r2SCAN+U predicts that La2FeSnO6 (R-3, No. 148) has a formation energy relative to the convex hull of 49 meV/atom, a ρ_calc of 6.91 g cm⁻³ and a ΔE_f with SOC of -2.811 eV per atom.